Computed values

formula  space group  functional  superconducting gap Δ [meV]  relative spread of the superconducting gap [%]  superconducting London penetration depth [nm]  coherence length [nm]  phonon-enhanced Sommerfeld coefficient [mJ/(K² mol of formula units)]  density of states at the Fermi level for both spins [per eV per atom]
Nb3Au2  I4/mmm, #139  r²SCAN  0.16  75  56  380  12  0.66
Sr3Ir4Ga4  I-43m, #217  PBEsol with spin–orbit coupling  0.16  17  110  210  26  0.66